DFT results

compound & space group & functional & remark & result \\
\hline
ZnNbTi6 & No. 123 & r2SCAN & metallic, and in good metals electrons carry most of the heat & bulk over shear modulus 3.05; longitudinal sound speed 5.20 km/s; transverse sound speed 2.48 km/s; mean sound speed 2.79 km/s; Debye temperature 323 K; minimum lattice thermal conductivity 0.86 W/(m K) \\
PbHfO3 & R3c & HSE06+BSE & - & reflectance at 589 nm 18.71 %; refractive index at 589 nm 2.524 \\